Computed values

When InGa2BAs4 (Cm) is calculated with PET-OMat-S (machine-learned potential), the unit cell volume (Z = 2) is 358.7 Å³. When IrRu3 (P63/mmc, hexagonal) is calculated with PET-OMAD-S (machine-learned potential), the unit cell volume is 107.8 Å³ and the number of formula units Z is 2. We ran r2SCAN on LaRh2Ge2 (I4/mmm, tetragonal) and found that its cell volume V is 186.8 Å³ and its number of formula units Z is 2. When Sn2SiGe2 (Imm2, orthorhombic) is calculated with GFN1-xTB (tight binding), the unit cell volume is 537.0 Å³ and the number of formula units Z is 4. When Fr2RbInF6 (Fm-3m, cubic) is calculated with r2SCAN, the volume of the conventional unit cell (Z = 4) is 865.2 Å³. When Zr2Si3C5 (I-4m2) is calculated with PBEsol, the volume of the conventional unit cell (Z = 2) is 249.3 Å³. When 2H-WTe2 (P63/mmc) is calculated with LDA, the volume of the conventional unit cell is 143.6 Å³ and the number of atoms in the cell is 6. We ran PBEsol on Ba2PbZrO6 (P4/mmm, tetragonal) and found that its unit cell volume is 150.9 Å³ and its number of formula units Z is 1. When Ba4AsTe2I (I4/mmm, tetragonal) is calculated with r2SCAN, the unit cell volume is 688.6 Å³ and the number of atoms in the cell is 16. We ran r2SCAN on Fe6Pd12N (R-3m, rhombohedral) and found that its unit-cell volume (hexagonal axes, 57 atoms) is 784.3 Å³ and its volume per atom is 13.76 Å³. We ran PBEsol on Sr3Ag11 (Immm, orthorhombic) and found that its unit-cell volume is 612.1 Å³, its number of atoms in the cell is 28 and its volume per atom is 21.86 Å³. When MgCd4Se5 (R3m, rhombohedral) is calculated with HISS, the unit-cell volume (hexagonal axes) is 840.5 Å³ and the number of formula units Z is 3. When DyTbMn8C2 (P6/mmm, hexagonal) is calculated with PBE, the unit cell volume (Z = 1) is 156.1 Å³ and the volume per atom is 13.01 Å³. When bcc lanthanum is calculated with LDA, the unit cell volume (2 atoms) is 70.26 Å³. We ran r2SCAN on Pb3SiCl2 (C2/m, monoclinic) and found that its cell volume is 363.6 Å³ and its number of atoms in the cell is 12. We ran PBE on ScNi2Zn2Ge (P6/mmm, hexagonal) and found that its conventional cell volume is 266.4 Å³ and its number of formula units Z is 3.